Calculated properties

According to r2SCAN+rVV10, C2H8CdN4O8Re2S2 (P21/c, monoclinic) has an average Bader charge of S of -0.20 e. According to r2SCAN-L, the cadmium nitride Cd3N (P-6m2, hexagonal) has a calculated energy band gap of 0.00 eV. According to r2SCAN+rVV10 shifted to the HSE06 gap, C17H13N3O2S (P-1, triclinic) has a refractive index n (λ → ∞) of 1.85, a high-frequency relative permittivity of 3.43, a refractive index at 589 nm of 1.91, a birefringence in the long-wavelength limit of 0.390, a 589 nm birefringence of 0.449 and a Vd of 18. According to r2SCAN and HSE06, beta-copper pyrophosphate has a high-frequency relative permittivity of 3.10, an ionic contribution to the dielectric constant of 5.00, a refractive index of 1.76, a refractive index anisotropy (Δn) of 0.153, a reflectivity below the band gap of 0.076 and a clamped-ion polarisability of 11.9 Å³ per formula unit. At the r2SCAN with HSE06 band edges level, substitutional magnesium on the indium site in Ca3In2Si3O12 (Ia-3d, cubic) (remark: further charges may be stable) shows a zero-phonon line for electron capture in charge state 0 of 4.14 eV, a reorganisation energy λ for electron capture by a centre of charge 0 of 1.36 eV, a ⟨ħω⟩ (e⁻ capture, initial q = 0) of 68 meV, a lower limit of the Huang-Rhys parameter for electron capture at q = 0 of 20.0, a classical electron capture barrier ΔEb (initial charge 0) of 1.42 eV and an emission peak energy for radiative electron capture in charge state 0 of 2.78 eV. According to GGA-PBEsol, the lithium barium silver arsenide LiBa2AgAs2 (P-6m2, hexagonal) (remark: doubtful) has an electron band mass of 0.05 m_e. At the r²SCAN level, Pd3In intermetallic (Pm-3m, cubic) shows a closest Pd–In contact distance of 2.83 Å and a NN Pd–Pd separation of 2.83 Å. According to r²SCAN, amorphous Si–Mg–O–N (23.5 at.% Si, 19.3 at.% Mg, 38.9 at.% O and 18.3 at.% N) (remark: a learned potential made the glass) has a formation energy of -2.295 eV atom⁻¹. According to r²SCAN, NiPt2Se4 (Fd-3m) has a CIELAB lightness L* of 80, a color coordinate a* of -5, a colour coordinate b* of 28 and a C* of 28. At the HSE level, Sn substituting for Ga in LaRu2Ga2B (P4/mmm) (1 in 8) shows a ΔE_sub of 0.40 eV. According to r²SCAN, Ca3Zn2Ga intermetallic (P4/mmm, tetragonal) (-0.5% (100) biaxial strain) has a V/N of 24.2 Å3/atom. At the r²SCAN level, Sc3Ni2RhSn3 (P-62m) shows an EFG Vzz (Sc) of 0.56 ×10²¹ V/m², a ηQ(Sc) of 0.51, a magnitude of e²qQ/h at the Sc site of 2.96 MHz, a highest ν_NQR(Sc) of 0.616 MHz, an EFG Vzz (Ni) of 4.93 ×10²¹ V/m² and a ηQ(Ni) of 0.00. At the r²SCAN level, yttrium oxytelluride (Y2O2Te) (I4/mmm, tetragonal) (+2% (110) biaxial strain) shows a unit cell dimension a of 3.944 Å, a c of 12.71 Å, a theoretical density of 5.668 g/cm³, a nearest-neighbor distance averaged over all atoms of 2.492 Å, a min. Y–1NN distance of 2.251 Å and a longest center-to-vertex distance in the Y coordination polyhedron of 2.251 Å. According to r²SCAN, the beryllium mercury zinc telluride Be3Hg2ZnTe6 (P3m1, trigonal) has an orientationally averaged effective hole mass (harmonic average) of 0.270 m_e. According to r2SCAN with HSE06 band edges, S vacancy in InPS4 (I-4) (remark: further charges may be stable) has a no-phonon line energy for hole trapping by the defect in charge state -1 of 2.38 eV, a relaxation energy E_rel (hole capture, initial charge -1) of 0.72 eV, a ⟨ħω⟩ (h⁺ capture, initial q = -1) of 25 meV, a lower limit on the Huang–Rhys factor for hole capture by a center of charge -1 of 28.5, a classical nonradiative hole-trapping barrier (defect charge -1 before capture) of 0.95 eV and an emission maximum assuming radiative hole capture by a center of charge -1 of 1.66 eV. According to HSE, the gallium–titanium complex (Ga_Al–Ti_Al) in aluminum nitride (AlN) has a binding energy of the complex (energy cost of separating the pair) for Fermi level at the valence band maximum of 0.02 eV, a binding energy of the complex (energy cost of separating the pair) for Fermi level in the middle of the gap of 0.02 eV, a binding energy of the complex (energy cost of separating the pair) for Fermi level at the conduction band minimum of -0.03 eV and a binding energy of the complex (energy cost of separating the pair) for neutral pair from neutral constituents of 0.00 eV. According to r2SCAN+rVV10 with HSE06 band edges, Cl on O's site in Te2SO7 (Pmn21) (site 4b at 0.24 0.91 0.87) has an emission FWHM at 300 K for hole capture in charge state 0 of 0.75 eV. At the r²SCAN level, the (001) surface of CrB-type SrSi (Cmcm) (ending in half a plane of SrSi over SrSi) shows an E_vac − EF of 2.79 eV. At the r2SCAN on a learned potential's paths level, oxygen vacancy (V_O) diffusion in wolframite-type scandium tantalate (P2/c, monoclinic) (ion charge: -2, path: the easiest that leads in all three directions) shows an Em (3D) of 1.81 eV. At the HSE level, TaPd2Pt intermetallic (P4/mmm, tetragonal) (keeping the VPd2Pt lattice) shows a calculated energy band gap of 0.00 eV. At the r²SCAN level, Mg5Pt3 (C2/m) shows a width of the hyperbolic frequency range of 0.00 eV and a ⟨ε2^inter⟩ (800–2500 nm) of 50. At the r2SCAN shifted to the HSE06 gap level, cesium bromate (CsBrO3) (R3m, rhombohedral) shows a real part of the refractive index at 589 nm with the electric field perpendicular to c of 1.82 and an index of refraction along c at a wavelength of 589 nm of 1.62. In experiments on it, the refractive index is 1.608 (hexagonal, at 589 nm, in the basal plane) and the refractive index is 1.601 (hexagonal, at 589 nm, along c). According to SevenNet-l3i5+D3(BJ) (machine-learned potential), In2Ga2Se3Te (R3m, rhombohedral) has a compression modulus of 27 GPa. According to r2SCAN with independent particles and HSE06's gap, double perovskite Sr2YSbO6 has a Vd of 48.4, a spread in the absorption edge across light polarizations of 0.05 eV, an ion-clamped dielectric constant within the independent-particle approximation (IPA) of 3.49, a maximum theoretical power conversion efficiency (PCE) of a solar absorber layer 500 nm thick of 0.0 % and a linear absorption coefficient at a wavelength of 589 nm of 0.00 per μm.